According to r2SCAN meta-GGA, Ni6PdAl in P4/mmm has an interband ε2 at 3 eV of 9.6 and an interband ε2 at 5 eV of 5.7.
According to r2SCAN meta-GGA, AgAu2Bi intermetallic in P4/mmm has an interband ε2 at 0.5 eV of 62, an interband ε2 at 0.75 eV of 44, an interband ε2 at 1 eV of 46, an interband ε2 at 1.25 eV of 31, an interband ε2 at 1.5 eV of 22 and an interband ε2 at 2 eV of 22.
According to r2SCAN+rVV10, BiSn5Te4 (bismuth tin telluride) in I4/mmm has an interband ε2 at 0.5 eV of 34, an interband ε2 at 0.75 eV of 40, an interband ε2 at 1 eV of 67, an interband ε2 at 1.25 eV of 75, an interband ε2 at 1.5 eV of 80 and an interband ε2 at 2 eV of 31.
According to r2SCAN+rVV10, AuSn2Se4 (gold tin selenide) in Cc has an interband ε2 at 0.5 eV of 7.9, an interband ε2 at 0.75 eV of 15, an interband ε2 at 1 eV of 10, an interband ε2 at 1.25 eV of 7.9, an interband ε2 at 1.5 eV of 8.0 and an interband ε2 at 2 eV of 6.8.
According to r2SCAN+U, CaNiO3 (calcium nickel oxide) in R-3c has an interband ε2 at 3 eV of 5.4 and an interband ε2 at 5 eV of 1.4.
At the r2SCAN meta-GGA level, CaHfTiPt2 intermetallic in I-4m2 shows an interband ε2 at 3 eV of 7.4 and an interband ε2 at 5 eV of 9.8.
At the r2SCAN meta-GGA level, gamma-Cu3Sn in Fm-3m shows an interband ε2 at 0.5 eV of 22, an interband ε2 at 0.75 eV of 4.6, an interband ε2 at 1 eV of 1.9, an interband ε2 at 1.25 eV of 1.1, an interband ε2 at 1.5 eV of 2.2 and an interband ε2 at 2 eV of 27.
According to r2SCAN meta-GGA, TiAg3 intermetallic in P4/nmm has an interband ε2 at 0.5 eV of 57, an interband ε2 at 0.75 eV of 46, an interband ε2 at 1 eV of 53, an interband ε2 at 1.25 eV of 33, an interband ε2 at 1.5 eV of 26 and an interband ε2 at 2 eV of 19.
According to r2SCAN meta-GGA, Sr2LaAg2 intermetallic in P4/mbm has an interband ε2 at 3 eV of 5.5 and an interband ε2 at 5 eV of 3.2.
According to r2SCAN meta-GGA, Ru5GaAl6 intermetallic in Immm has an interband ε2 at 0.5 eV of 26, an interband ε2 at 0.75 eV of 25, an interband ε2 at 1 eV of 26, an interband ε2 at 1.25 eV of 28, an interband ε2 at 1.5 eV of 28 and an interband ε2 at 2 eV of 21.
At the r2SCAN meta-GGA level, ordered Zr2.5Ti0.5In2 in P4/mmm shows an interband ε2 at 0.5 eV of 55, an interband ε2 at 0.75 eV of 26, an interband ε2 at 1 eV of 24, an interband ε2 at 1.25 eV of 27, an interband ε2 at 1.5 eV of 23 and an interband ε2 at 2 eV of 18.
According to r2SCAN meta-GGA, Co8NiS8 pentlandite has an interband ε2 at 0.5 eV of 49, an interband ε2 at 0.75 eV of 50, an interband ε2 at 1 eV of 47, an interband ε2 at 1.25 eV of 35, an interband ε2 at 1.5 eV of 26 and an interband ε2 at 2 eV of 24.